Calculated properties

PET-OMat-S (machine-learned potential) gives Ru4Co3 [I4/mmm] a cell volume V (Z = 2) of 175.8 Å³.
r2SCAN predicts that Cs2PdIrO4 [Amm2] has a cell volume V (16 atoms) of 392.6 Å³.
r2SCAN+D3(BJ) predicts that C7H8N4S [P2_1] (remark: doubtful: the cell isn't fully relaxed) has a cell volume V (40 atoms) of 398.5 Å³.
r2SCAN predicts that VPd3 [P63/mmc] has a cell volume V (8 atoms) of 116.2 Å³ and a volume per atom of 14.53 Å³.
HSEsol predicts that KNa2Sb [Pmmn] has a cell volume V of 267.6 Å³ and a number of atoms in the cell of 8.
PBEsol predicts that zircon scandium orthovanadate has a cell volume V of 278.7 Å³, a number of formula units Z of 4 and a volume per atom of 11.61 Å³.
rev-vdW-DF2 predicts that ZnBe(CN2)2 [C222] has a cell volume V (16 atoms) of 179.2 Å³ and a volume per atom of 11.20 Å³.
r2SCAN gives CdAlSbS [Pmn2_1] a cell volume V (Z = 2) of 217.3 Å³.
LDA gives CsCl-type VMn a cell volume V (Z = 1) of 22.24 Å³ and a volume per atom of 11.12 Å³.
PET-MAD-S 1.6 (machine-learned potential) gives SrBi2S4 [Cmcm] a cell volume V (Z = 4) of 740.5 Å³.
r2SCAN gives Ba4Pb2Ti4SnNb4O24 [P-42m] a cell volume V (Z = 1) of 512.9 Å³.
PET-OMAD-S (machine-learned potential) gives WC-type MoN [P-6m2] a cell volume V (2 atoms) of 19.79 Å³ and a volume per atom of 9.895 Å³.
AM05 predicts that In4Al4P4Sb3As [R3m] has a cell volume V (hexagonal axes) of 1274 Å³ and a number of atoms in the cell of 48.
r2SCAN gives Mg5ZnN4 [Pmmn] a cell volume V (20 atoms) of 242.8 Å³ and a volume per atom of 12.14 Å³.
MACE-MPA-0 (machine-learned potential) gives KLiTa2O6 [R3] a cell volume V (hexagonal axes) of 385.6 Å³ and a number of atoms in the cell of 30.
r2SCAN gives Ba2CaS3 [P-3m1] a cell volume V (Z = 1) of 177.6 Å³ and a volume per atom of 29.60 Å³.
r2SCAN+D3(BJ) predicts that CdI2-type hafnium(IV) sulfide has a cell volume V (Z = 1) of 66.55 Å³.
PBEsol gives Cd2TlAlCl4 [Cm] a cell volume V (Z = 2) of 453.4 Å³.
r2SCAN+U+rVV10 predicts that Rb2CrCl3F [Immm] has a cell volume V (Z = 2) of 347.5 Å³ and a volume per atom of 24.82 Å³.
r2SCAN gives Y2PdGa [P2_1/m] a cell volume V (Z = 2) of 184.6 Å³.
MS-PBEl gives V3WGa2C2 [P3m1] a cell volume V of 97.69 Å³ and a number of atoms in the cell of 8.
r2SCAN predicts that BaFe2(PO4)2 [P-1] has a cell volume V of 159.9 Å³ and a number of atoms in the cell of 13.
r2SCAN predicts that YbC2 [I4/mmm] has a cell volume V (6 atoms) of 83.76 Å³.
r2SCAN predicts that Ti3CrRu4 [P4/mmm] has a cell volume V of 113.4 Å³, a number of atoms in the cell of 8 and a volume per atom of 14.18 Å³.